PdGeS3 in C2/m, Ge on S's site, site 4i at 0.42 0 0.71 by r²SCAN+rVV10 with HSE06 band edges (remark: further charges may be stable) -> emission linewidth at 300 K for electron capture by the +1 charge state 0.42 eV